{"compound": "Gd2GaGe", "space_group": "Amm2", "method": "DFT-r2SCAN", "Gd-5d N(E_F) per eV per Gd atom": 0.53, "Gd-4f N(E_F) per eV per Gd atom": 0.017, "Ga-4s N(E_F) per eV per Ga atom": 0.008, "Ga-4p N(E_F) per eV per Ga atom": 0.19, "Ge-4s N(E_F) per eV per Ge atom": 0.006, "Ge-4p N(E_F) per eV per Ge atom": 0.084}
{"compound": "La5RhIr2", "space_group": "Cmcm", "method": "DFT-r2SCAN", "La-5d N(E_F) per eV per La atom": 0.67, "La-4f N(E_F) per eV per La atom": 0.051, "Rh-4d N(E_F) per eV per Rh atom": 0.12, "Ir-5d N(E_F) per eV per Ir atom": 0.093}